DFT results

We ran r2SCAN meta-GGA on the gallium sulfide Ga$_{7}$S$_{10}$ (space group R32) (for T = 600 K) and found that its median mean free path of heat carriers is 86 nm, its median heat-carrier speed is 2.3 km/s and its median lifetime of the phonons responsible for heat conduction is 30 ps. When Rh2O3 (space group R-3c) (at 300 K) is calculated with r2SCAN meta-GGA, the median mean free path of heat carriers is 170 nm, the median heat-carrier speed is 3.7 km/s and the median lifetime of the phonons responsible for heat conduction is 40 ps. We ran r2SCAN meta-GGA on the barium aluminum oxide BaAl$_{4}$O$_{7}$ (space group Pnma) (for T = 300 K) and found that its median mean free path of heat carriers is 2.3 nm, its median heat-carrier speed is 2.0 km/s and its median lifetime of the phonons responsible for heat conduction is 1.3 ps. We ran r2SCAN meta-GGA on Cu$_{3}$NbSe$_{3}$S (space group R3m) (for T = 600 K) and found that its median mean free path of heat carriers is 30 nm, its median heat-carrier speed is 2.0 km/s and its median lifetime of the phonons responsible for heat conduction is 13 ps. When ZrMo2O8 (space group C2/c) (at 300 K) is calculated with r2SCAN meta-GGA, the median mean free path of heat carriers is 6.8 nm, the median heat-carrier speed is 2.6 km/s and the median lifetime of the phonons responsible for heat conduction is 3.3 ps. We ran r2SCAN meta-GGA on ZnAlPSe (space group R3m) (for T = 300 K) and found that its median mean free path of heat carriers is 140 nm, its median heat-carrier speed is 2.9 km/s and its median lifetime of the phonons responsible for heat conduction is 53 ps. We ran r2SCAN+rVV10 on HfP$_{2}$Se$_{6}$ (space group R3) (for T = 600 K) and found that its median mean free path of heat carriers is 22 nm, its median heat-carrier speed is 1.8 km/s and its median lifetime of the phonons responsible for heat conduction is 12 ps. When low cordierite Mg$_{2}$Al$_{4}$Si$_{5}$O$_{18}$ (for T = 600 K) is calculated with r2SCAN meta-GGA, the median mean free path of heat carriers is 33 nm, the median heat-carrier speed is 4.1 km/s and the median lifetime of the phonons responsible for heat conduction is 7.2 ps.